First-principles data

crystal & symmetry & case & theory & remark & result \\
\hline
CaMgCoF₆ (calcium magnesium cobalt fluoride) & P-31c & at 300 K & r2SCAN+U & - & median mean free path Λ of thermal energy carriers 28 nm; median vg (heat carriers) 2.9 km s⁻¹; median lifetime of heat-carrying phonons 7.9 ps \\
Cs₂CeS₃ (cesium cerium sulfide) & Cmcm & - & r2SCAN+rVV10 & - & VB1–VB2 splitting 0.10 eV \\
monoclinic HfO₂ & P2₁/c & complex formed by interstitial hydrogen and interstitial nitrogen (Hᵢ–Nᵢ) & PBE0 & H_i–N_i can rearrange into a lower defect; N_i can rearrange into a lower defect & complex binding energy (Hᵢ[1+] + Nᵢ[3+] -> (Hᵢ–Nᵢ)[4+], positive if bound) -0.34 eV; complex binding energy (Hᵢ[1+] + Nᵢ[2+] -> (Hᵢ–Nᵢ)[3+], positive if bound) -0.14 eV; complex binding energy (Hᵢ[1+] + Nᵢ[1+] -> (Hᵢ–Nᵢ)[2+], positive if bound) 0.07 eV; complex binding energy (Hᵢ[1+] + Nᵢ[1−] -> (Hᵢ–Nᵢ)[0], positive if bound) 1.01 eV \\
La₂AgInS₅ (lanthanum silver indium sulfide) & Cmc2₁ & - & r²SCAN & without LO-TO splitting & maximum zone-center phonon frequency (no LO-TO splitting) 328 1/cm \\
AgBi₅Te₂ (silver bismuth telluride) & R3m & - & r2SCAN+rVV10 & - & net magnetic moment μ 0.00 μB/atom \\
intermetallic La₃RhAl₃Sn₂ & P-62m & - & r2SCAN+D3(BJ) & - & formation enthalpy -0.79 eV atom⁻¹ \\
intermetallic Cu₅Ag & Pmmm & - & r²SCAN & - & B0 147 GPa \\
V₂O₅ (vanadium oxide) & Pnma & fluorine-for-oxygen substitution (F_{O}), site 4c at 0.29 0.25 0.88, in equilibrium with the phases into which the crystal would decompose & r2SCAN+rVV10 with HSE06 band edges & - & formation energy E_f of the defect with charge +1 for a Fermi level at the top of the valence band -2.03 eV; formation energy E_f of the defect with charge 0 for a Fermi level at the top of the valence band 0.55 eV \\
In2Ga2AsSb3 & Pmm2 & +2% biaxial strain in the (100) plane, other dimensions held & PBEsol & - & lowest zone-center optical phonon frequency (negative if imaginary) 39.49 1/cm \\
BiMg₂FeO₆ (bismuth magnesium iron oxide) & R3 & - & HSE06 & - & calculated band gap 2.60 eV \\
Ag₁₀Si₄O₁₃ & P-1 & - & r²SCAN & - & elastic tensor component C45 1.2 GPa; elastic tensor component C46 2.1 GPa; elastic tensor component C56 4.0 GPa \\
C₂₂H₂₆N₄O₄ & P-1 & - & r2SCAN+rVV10 & - & B/G 2.07; speed of sound (longitudinal) 4.22 km s⁻¹; shear wave velocity 2.29 km s⁻¹; Debye velocity 2.55 km s⁻¹; Debye characteristic temperature 369 K; minimum lattice thermal conductivity 1.2 W m⁻¹ K⁻¹ \\
BiMg₂IrO₈ (bismuth magnesium iridium oxide) & Cmmm & - & r²SCAN & - & Bi-projected mean phonon frequency 137 1/cm; Mg-projected mean phonon frequency 307 1/cm; Ir-projected mean phonon frequency 215 1/cm; O-projected mean phonon frequency 449 1/cm \\
intermetallic BaCaSn₃ & P4₂/mmc & - & r²SCAN & - & N(EF) including spin-orbit coupling 0.34 per eV per atom \\
SrRh₄Si₃ (strontium rhodium silicide) & P4/mmm & - & r²SCAN & - & optical reflectivity R at 450 nm 48 %; optical reflectivity R at 550 nm 52 %; optical reflectivity R at 633 nm 54 %; optical reflectivity R at 650 nm 53 % \\
CaUSi₂O₇ & C2 & - & r2SCAN+U & - & energy above the convex hull 27 meV atom⁻¹; mass density 4.99 g cm⁻³ \\
InAs0.75P0.25/InAs on InAs(110) & - & - & HSE06 with spin–orbit coupling & - & conduction band offset (second layer relative to the first layer) -0.064 eV; valence band offset (first layer relative to the second layer) -0.078 eV; calculated band gap Eg of the first layer 0.442 eV; calculated band gap Eg of the second layer 0.300 eV \\
intermetallic Sc₂NiAg & P4/mmm & - & SevenNet-0 (machine-learned potential) & - & lowest zone-center optical phonon frequency (negative if imaginary) 85.13 1/cm \\
CaYNi₂As₂ (calcium yttrium nickel arsenide) & P-3m1 & - & MS1 & doubtful: it includes the strain energy of another functional's geometry & formation enthalpy -0.96 eV atom⁻¹ \\
Cs2TeI4Br2 & I4/mmm & - & r2SCAN+rVV10 & - & first-neighbor distance r(Te–Br) 2.72 angstrom; first-neighbor distance r(Te–I) 2.94 angstrom; first-neighbor distance r(Cs–I) 4.03 angstrom \\
SrTi₃(BO₃)₄ & C2 & - & r2SCAN+U & - & B/G 2.73; speed of sound (longitudinal) 7.96 km s⁻¹; shear wave velocity 3.95 km s⁻¹; Debye velocity 4.44 km s⁻¹; Debye characteristic temperature 603 K; minimum lattice thermal conductivity 1.8 W m⁻¹ K⁻¹ \\
intermetallic LuAg₂ & P6/mmm & on the lattice of LuIn2 & HSE06 & - & calculated band gap 0.00 eV \\
orthorhombic NaMgF₃(010) deposited on tetragonal ZnSiAs₂(100) & - & - & r2SCAN+rVV10 with HSE06 band edges & - & valence band offset (film relative to the substrate) -3.89 eV; conduction band offset (film relative to the substrate) 4.03 eV \\
FeCo14Ga & Cmmm & - & r²SCAN & - & net magnetic moment μ 1.82 μB/atom \\
Ca₂Ru₃CuGe₄ (calcium ruthenium copper germanide) & P-4m2 & - & r²SCAN & - & Ge 4p electron count per atom (filled states) 3.1; germanium 4p band centre (filled states only, Fermi level at zero) -3.35 eV \\
LaNiSi₃ (lanthanum nickel silicide) & I4mm & - & r²SCAN & - & absorption cross section per unit volume of a small sphere in water from 400 to 700 nm 11 μm²/μm³; absorption cross section per unit volume of a small sphere in water from 700 to 1350 nm 4.5 μm²/μm³ \\
BaAg₂SnSeS₃ & P1 & fluorine-for-selenium substitution (F_{Se}) & r2SCAN+rVV10 with HSE06 band edges & - & trap level Et − Ev (1+/1−) 0.30 eV; trap depth Ec − Et (1+/1−) 0.91 eV \\
CsGaTe₂ (cesium gallium telluride) & I-42d & - & r2SCAN+rVV10 & - & B0 22 GPa \\
intermetallic Ca₅YMg₄ & Pmmm & - & r²SCAN & - & B0 27 GPa \\
HfPd6Te & P4/mmm & - & r²SCAN & - & DOS(EF) 0.54 per eV per atom \\
intermetallic La₂Al₃ & Cmce & - & r²SCAN & - & real part of the relative permittivity at 633 nm 0.04; imaginary relative permittivity (2nk) at 633 nm 25 \\
HfZrO4 & Pc & Al on Zr's site next to Y on Hf's site, an ordered alloy & HSE06 & shallow levels aren't counted & minimum stable charge -2 e \\